niobium dioxyfluoride [P-6m2]
functional: DFT-PBEsol
unit cell volume (Z = 3): 195.4 Å³